Computed values

hexagonal BaGa(BO3)F2 (P63/m), conduction electrons
functional: HSE06+SOC
S (600 K, doping 1e+18 cm⁻³): -488 μV/K
S (600 K, doping 1e+19 cm⁻³): -292 μV/K
S (600 K, doping 1e+20 cm⁻³): -121 μV/K

cubic Ca3AsBr3 (Pm-3m), conduction electrons
functional: r2SCAN+SOC
S (600 K, doping 1e+18 cm⁻³): -613 μV/K
S (600 K, doping 1e+19 cm⁻³): -415 μV/K
S (600 K, doping 1e+20 cm⁻³): -224 μV/K
S (600 K, doping 1e+21 cm⁻³): -79 μV/K

trigonal YF3 (yttrium fluoride) (P-3c1), holes
functional: r2SCAN+SOC
S (600 K, doping 1e+18 cm⁻³): 766 μV/K
S (600 K, doping 1e+19 cm⁻³): 568 μV/K
S (600 K, doping 1e+20 cm⁻³): 371 μV/K
S (600 K, doping 1e+21 cm⁻³): 185 μV/K

YCd4O(BO3)3 (Cm), electrons
functional: HSE06+SOC
S (600 K, doping 1e+18 cm⁻³): -467 μV/K
S (600 K, doping 1e+19 cm⁻³): -272 μV/K
S (600 K, doping 1e+20 cm⁻³): -106 μV/K

cubic Ti-Ru-Rh-Ga compound TiRuRhGa (F-43m), conduction electrons
functional: r2SCAN+SOC
remark: The undoped crystal's own electrons and holes change the coefficient by 10 μV/K or more up to 10²¹ per cm³ at 300 K, up to 10²¹ at 600 K and up to 10²¹ at 900 K, and the second set's often at heavier doping and lower temperature too. Those values hang on the overlap, and on giving electrons and holes the same relaxation time. HSE06 gives these bands a gap of 0.09 eV
S (600 K, doping 1e+18 cm⁻³): -25 μV/K
S (600 K, doping 1e+19 cm⁻³): -27 μV/K
S (600 K, doping 1e+20 cm⁻³): -44 μV/K
S (600 K, doping 1e+21 cm⁻³): -78 μV/K

orthorhombic AgTaS3 (silver tantalum sulfide) (Cmcm), holes
functional: r2SCAN+SOC
remark: The undoped crystal's own electrons and holes change the coefficient by 10 μV/K or more up to 10¹⁹ per cm³ at 300 K, up to 10²⁰ at 600 K and up to 10²⁰ at 900 K, and the second set's often at heavier doping and lower temperature too. Those values hang on the gap, and on giving electrons and holes the same relaxation time. r2SCAN usually makes a gap too narrow. HSE06 gives these bands a gap of 0.41 eV
S (600 K, doping 1e+18 cm⁻³): 32 μV/K
S (600 K, doping 1e+19 cm⁻³): 64 μV/K
S (600 K, doping 1e+20 cm⁻³): 126 μV/K
S (600 K, doping 1e+21 cm⁻³): 49 μV/K

AlN (R3m), holes
functional: HSE06+SOC
S (600 K, doping 1e+18 cm⁻³): 753 μV/K
S (600 K, doping 1e+19 cm⁻³): 556 μV/K
S (600 K, doping 1e+20 cm⁻³): 361 μV/K
S (600 K, doping 1e+21 cm⁻³): 186 μV/K

orthorhombic CuMg14AlO16 (copper magnesium aluminum oxide) (Pmmm), holes
functional: HSE06+SOC
S (600 K, doping 1e+18 cm⁻³): 717 μV/K
S (600 K, doping 1e+19 cm⁻³): 518 μV/K
S (600 K, doping 1e+20 cm⁻³): 319 μV/K
S (600 K, doping 1e+21 cm⁻³): 108 μV/K

orthorhombic Cs2SnAs2 (cesium tin arsenide) (Ibam), conduction electrons
functional: HSE06+SOC
S (600 K, doping 1e+18 cm⁻³): -700 μV/K
S (600 K, doping 1e+19 cm⁻³): -503 μV/K
S (600 K, doping 1e+20 cm⁻³): -314 μV/K
S (600 K, doping 1e+21 cm⁻³): -137 μV/K

Bi2OSe2 (Cmc21), electrons
functional: HSE06+SOC
S (600 K, doping 1e+18 cm⁻³): -406 μV/K
S (600 K, doping 1e+19 cm⁻³): -218 μV/K
S (600 K, doping 1e+20 cm⁻³): -85 μV/K

tetragonal Ru-Al compound RuAl2 (I4/mmm), holes
functional: r2SCAN+SOC
remark: The undoped crystal's own electrons and holes change the coefficient by 10 μV/K or more up to 10¹⁹ per cm³ at 300 K, up to 10²⁰ at 600 K and up to 10²⁰ at 900 K, and the second set's often at heavier doping and lower temperature too. Those values hang on the overlap, and on giving electrons and holes the same relaxation time. HSE06 gives these bands a gap of 0.45 eV
S (600 K, doping 1e+18 cm⁻³): 52 μV/K
S (600 K, doping 1e+19 cm⁻³): 57 μV/K
S (600 K, doping 1e+20 cm⁻³): 90 μV/K
S (600 K, doping 1e+21 cm⁻³): 75 μV/K

stronadelphite (Sr5(PO4)3F), conduction electrons
functional: HSE06+SOC
S (600 K, doping 1e+18 cm⁻³): -488 μV/K
S (600 K, doping 1e+19 cm⁻³): -292 μV/K
S (600 K, doping 1e+20 cm⁻³): -120 μV/K

tetragonal SrLa2Ta2N6 (strontium lanthanum tantalum nitride) (I4/mmm), holes
functional: HSE06+SOC
S (600 K, doping 1e+18 cm⁻³): 597 μV/K
S (600 K, doping 1e+19 cm⁻³): 403 μV/K
S (600 K, doping 1e+20 cm⁻³): 212 μV/K
S (600 K, doping 1e+21 cm⁻³): 68 μV/K

triclinic SrGe2O5 (P-1), conduction electrons
functional: r2SCAN+SOC
S (600 K, doping 1e+18 cm⁻³): -449 μV/K
S (600 K, doping 1e+19 cm⁻³): -255 μV/K
S (600 K, doping 1e+20 cm⁻³): -95 μV/K

monoclinic MgPSe2S (C2/m), holes
functional: r2SCAN+SOC
S (600 K, doping 1e+18 cm⁻³): 663 μV/K
S (600 K, doping 1e+19 cm⁻³): 465 μV/K
S (600 K, doping 1e+20 cm⁻³): 269 μV/K
S (600 K, doping 1e+21 cm⁻³): 90 μV/K

orthorhombic ZrP2 (zirconium phosphide) (Pnma), conduction electrons
functional: HSE06+SOC
S (600 K, doping 1e+18 cm⁻³): -4 μV/K
S (600 K, doping 1e+19 cm⁻³): -4 μV/K
S (600 K, doping 1e+21 cm⁻³): -9 μV/K

orthorhombic BaLaAuS3 (barium lanthanum gold sulfide) (Cmcm), holes
functional: HSE06+SOC
S (600 K, doping 1e+18 cm⁻³): 633 μV/K
S (600 K, doping 1e+19 cm⁻³): 437 μV/K
S (600 K, doping 1e+20 cm⁻³): 254 μV/K
S (600 K, doping 1e+21 cm⁻³): 122 μV/K

huntite-type DyAl3(BO3)4, holes
functional: HSE
remark: The holes are so heavy that they may hop rather than move in bands, which the calculation assumes
S (600 K, doping 1e+18 cm⁻³): 918 μV/K
S (600 K, doping 1e+19 cm⁻³): 720 μV/K
S (600 K, doping 1e+20 cm⁻³): 522 μV/K
S (600 K, doping 1e+21 cm⁻³): 326 μV/K

Ca3AsCl3 (Pm-3m), electrons
functional: r2SCAN+SOC
S (600 K, doping 1e+18 cm⁻³): -625 μV/K
S (600 K, doping 1e+19 cm⁻³): -428 μV/K
S (600 K, doping 1e+20 cm⁻³): -236 μV/K
S (600 K, doping 1e+21 cm⁻³): -86 μV/K

BaAs2F8 (C2/m), electrons
functional: HSE06+SOC
S (600 K, doping 1e+18 cm⁻³): -710 μV/K
S (600 K, doping 1e+19 cm⁻³): -511 μV/K
S (600 K, doping 1e+20 cm⁻³): -314 μV/K
S (600 K, doping 1e+21 cm⁻³): -127 μV/K

tetragonal BaAu2F8 (barium gold fluoride) (I-4), holes
functional: r2SCAN+SOC
remark: The holes are so heavy that they may hop rather than move in bands, which the calculation assumes
S (600 K, doping 1e+18 cm⁻³): 830 μV/K
S (600 K, doping 1e+19 cm⁻³): 632 μV/K
S (600 K, doping 1e+20 cm⁻³): 433 μV/K
S (600 K, doping 1e+21 cm⁻³): 233 μV/K

tetragonal Mg2ZnCrN4 (magnesium zinc chromium nitride) (I-42m), conduction electrons
functional: HSE06+SOC
S (600 K, doping 1e+18 cm⁻³): -601 μV/K
S (600 K, doping 1e+19 cm⁻³): -404 μV/K
S (600 K, doping 1e+20 cm⁻³): -216 μV/K
S (600 K, doping 1e+21 cm⁻³): -77 μV/K

Sr2CaO3 (P-3m1), holes
functional: r2SCAN+SOC
S (600 K, doping 1e+18 cm⁻³): 801 μV/K
S (600 K, doping 1e+19 cm⁻³): 603 μV/K
S (600 K, doping 1e+20 cm⁻³): 407 μV/K
S (600 K, doping 1e+21 cm⁻³): 225 μV/K

GaTe (R-3m), electrons
functional: r2SCAN+SOC
remark: The undoped crystal's own electrons and holes change the coefficient by 10 μV/K or more up to 10¹⁸ per cm³ at 600 K and up to 10¹⁹ at 900 K, and the second set's often at heavier doping and lower temperature too. Those values hang on the gap, and on giving electrons and holes the same relaxation time. r2SCAN usually makes a gap too narrow. HSE06 gives these bands a gap of 0.69 eV
S (600 K, doping 1e+18 cm⁻³): -293 μV/K
S (600 K, doping 1e+19 cm⁻³): -312 μV/K
S (600 K, doping 1e+20 cm⁻³): -138 μV/K

triclinic Ge7Si25 (P1), conduction electrons
functional: HSE06+SOC
S (600 K, doping 1e+18 cm⁻³): -588 μV/K
S (600 K, doping 1e+19 cm⁻³): -390 μV/K
S (600 K, doping 1e+20 cm⁻³): -202 μV/K
S (600 K, doping 1e+21 cm⁻³): -68 μV/K

monoclinic RbH2PO4·H2O (P21/c), holes
functional: r2SCAN+SOC
remark: The holes are so heavy that they may hop rather than move in bands, which the calculation assumes
S (600 K, doping 1e+18 cm⁻³): 856 μV/K
S (600 K, doping 1e+19 cm⁻³): 658 μV/K
S (600 K, doping 1e+20 cm⁻³): 460 μV/K
S (600 K, doping 1e+21 cm⁻³): 262 μV/K

orthorhombic LiB6C (Amm2), conduction electrons
functional: r2SCAN+SOC
S (600 K, doping 1e+18 cm⁻³): -445 μV/K
S (600 K, doping 1e+19 cm⁻³): -252 μV/K
S (600 K, doping 1e+20 cm⁻³): -92 μV/K

hexagonal InS (indium sulfide) (P63/mmc), conduction electrons
functional: HSE06+SOC
S (600 K, doping 1e+18 cm⁻³): -371 μV/K
S (600 K, doping 1e+19 cm⁻³): -186 μV/K
S (600 K, doping 1e+20 cm⁻³): -75 μV/K

orthorhombic Ba3HfF10 (barium hafnium fluoride) (Cmcm), holes
functional: r2SCAN+SOC
remark: The holes are so heavy that they may hop rather than move in bands, which the calculation assumes
S (600 K, doping 1e+18 cm⁻³): 836 μV/K
S (600 K, doping 1e+19 cm⁻³): 638 μV/K
S (600 K, doping 1e+20 cm⁻³): 440 μV/K
S (600 K, doping 1e+21 cm⁻³): 242 μV/K

orthorhombic LaZr2F11 (lanthanum zirconium fluoride) (Ibam), holes
functional: HSE06+SOC
remark: The holes are so heavy that they may hop rather than move in bands, which the calculation assumes
S (600 K, doping 1e+18 cm⁻³): 812 μV/K
S (600 K, doping 1e+19 cm⁻³): 614 μV/K
S (600 K, doping 1e+20 cm⁻³): 416 μV/K
S (600 K, doping 1e+21 cm⁻³): 221 μV/K

monoclinic SrCa5O6 (strontium calcium oxide) (C2/m), holes
functional: r2SCAN+SOC
S (600 K, doping 1e+18 cm⁻³): 766 μV/K
S (600 K, doping 1e+19 cm⁻³): 568 μV/K
S (600 K, doping 1e+20 cm⁻³): 372 μV/K
S (600 K, doping 1e+21 cm⁻³): 191 μV/K

cubic ZrSnF6 (zirconium tin fluoride) (Fm-3m), holes
functional: HSE06+SOC
S (600 K, doping 1e+18 cm⁻³): 676 μV/K
S (600 K, doping 1e+19 cm⁻³): 478 μV/K
S (600 K, doping 1e+20 cm⁻³): 284 μV/K
S (600 K, doping 1e+21 cm⁻³): 116 μV/K